Simulation summary

- Sb4PSe7 (P-3m1): rev-vdW-DF2 volume of the unit cell 309.8 Å³, number of atoms in the cell 12, volume per atom 25.82 Å³